DFT results

According to WC, magnesite (MgCO3) (R-3c) has a volume of the unit cell (hexagonal axes, Z = 6) of 279.5 Å³.
According to DFT (PBEsol), tetragonal HfNi4Zn2Ge (P4/mmm, tetragonal) has a volume of the unit cell of 101.1 Å³ and a number of formula units Z of 1.